Computed values

crystal  space group  theory  result
AlHfF7  P-1  r2SCAN+rVV10  unit cell volume 203.9 Å³; number of formula units Z 2; volume per atom 11.33 Å³
Ca3Mn4Ge4  I-43m  DFT (r2SCAN)  unit cell volume (22 atoms) 460.7 Å³